fcc Pt(100) on a rock-salt HoS(100) substrate | r2SCAN+rVV10 | separation work 4.09 J/m^2 | shortest nearest-neighbour distance across the interface 2.90 Å | contact potential difference 3.39 eV
P63/mmc C(0001) on Ibam SiS2(100) | r2SCAN+rVV10 (remark: this method failed a lab check: work of separation) | separation work 0.16 J/m^2
hcp Lu(0001) on a tetragonal Mo₅Si₃(110) substrate | r2SCAN+rVV10 | separation work 3.58 J/m^2 | shortest nearest-neighbour distance across the interface 2.74 Å | contact potential difference -1.14 eV
tetragonal WSi₂(001) on a tetragonal Co₂B(101) substrate | r2SCAN+rVV10 | separation work 4.53 J/m^2 | shortest nearest-neighbour distance across the interface 1.99 Å | contact potential difference 0.06 eV
Cu(001) on a BaO-terminated BaZrO₃(001) (cubic perovskite structure) substrate | r2SCAN+rVV10 (remark: this method failed a lab check: a work of adhesion's change between two substrates) | ideal work of separation (W_sep) 0.84 J/m^2 | work of adhesion (limited to the metal's work of cohesion) 0.84 J/m^2 | equilibrium contact angle 126 degrees
sillenite Bi₁₂SiO₂₀(110) on an orthorhombic ScAlN₂(110) [wurtzite (10-10)] substrate | r2SCAN+rVV10 | separation work 2.06 J/m^2 | shortest nearest-neighbour distance across the interface 1.82 Å | dipole potential step across the interface 0.30 eV
rhombohedral Ga₂O₃(01-12) on a monoclinic ScNbO₄(010) substrate | r2SCAN+rVV10 | separation work 2.03 J/m^2 | shortest nearest-neighbour distance across the interface 1.98 Å | dipole potential step across the interface 0.71 eV
Pmmn CrSBr(001) on Pna21 CdP2(010) | r2SCAN+rVV10 | separation work 0.32 J/m^2 | shortest nearest-neighbour distance across the interface 2.73 Å | dipole potential step across the interface 1.38 eV
monoclinic Ni₃Sn₄(001) on an orthorhombic Sc₂S₃(111) substrate | r2SCAN+rVV10 (remark: this method failed a lab check: work of separation) | separation work 0.855 J/m^2
cubic GeTe(111) on an α-Zn₂SiO₄(21-31) substrate | r2SCAN+rVV10 | separation work 0.984 J/m^2 | shortest nearest-neighbour distance across the interface 1.88 Å | dipole potential step across the interface -0.311 eV
tetragonal BAsO₄(100) on a tetragonal InGaP₂(112) [zincblende (110)] substrate | r2SCAN+rVV10 | separation work 0.56 J/m^2 | shortest nearest-neighbour distance across the interface 1.57 Å | dipole potential step across the interface 0.63 eV
tetragonal CuAl₂(211) on a SnSe(010) [Cmcm] substrate | r2SCAN+rVV10 (remark: this method failed a lab check: work of separation) | separation work 0.81 J/m^2
cubic InP(110) on a tetragonal CuGaS₂(110) substrate | r2SCAN+rVV10 | separation work 0.62 J/m^2 | shortest nearest-neighbour distance across the interface 2.19 Å | dipole potential step across the interface -0.19 eV
Pnna GeAsSe(001) on I-42m Zr3GeO8(001) | r2SCAN+rVV10 | separation work 0.460 J/m^2 | shortest nearest-neighbour distance across the interface 3.08 Å | dipole potential step across the interface -0.710 eV
Cmcm SrSn(010) on P-6m2 MoP(10-11) | r2SCAN+rVV10 | separation work 1.56 J/m^2 | shortest nearest-neighbour distance across the interface 2.84 Å | contact potential difference -2.28 eV
R-3c IrF3(10-14) on F-43m CdS(110) | r2SCAN+rVV10 | separation work 2.04 J/m^2 | shortest nearest-neighbour distance across the interface 2.16 Å | dipole potential step across the interface 1.67 eV
tetragonal CuAl₂(110) on a cubic CsBr(110) substrate | r2SCAN+rVV10 (remark: this method failed a lab check: work of separation) | separation work 0.44 J/m^2
I-42d CuInS2(103) on I-42d CuGaS2(103) | r2SCAN+rVV10 | separation work 1.81 J/m^2 | smallest atom-to-atom distance between the two slabs 2.28 Å | potential energy step across the interfacial dipole layer 0.18 eV
Cmcm YGe3(021) on R-3 CaSnF6(01-12) | r2SCAN+rVV10 (remark: this method failed a lab check: work of separation) | separation work 0.49 J/m^2
hexagonal ScAl₃C₃(10-10) on an orthorhombic InGaN₂(010) [wurtzite (10-10)] substrate | r2SCAN+rVV10 | separation work 1.92 J/m^2 | shortest nearest-neighbour distance across the interface 1.90 Å | dipole potential step across the interface -0.12 eV
tetragonal Ni₃P(100) on a cubic SrTiO₃(100) substrate | r2SCAN+rVV10 (remark: this method failed a lab check: work of separation) | separation work 1.53 J/m^2
cubic Cs₂TeBr₆(111) on an α-Mg₃Sb₂(0001) substrate | r2SCAN+rVV10 | separation work 0.548 J/m^2 | shortest nearest-neighbour distance across the interface 2.47 Å
tetragonal AlInAs₂(100) [zincblende (110)] on an orthorhombic BaTiO₃(100) substrate | r2SCAN+rVV10 | separation work 0.95 J/m^2 | shortest nearest-neighbour distance across the interface 1.82 Å | dipole potential step across the interface 1.03 eV
Fm-3m LaTe(100) on I4/mmm SrO2(001) | r2SCAN+rVV10 (remark: this method failed a lab check: work of separation) | separation work 3.31 J/m^2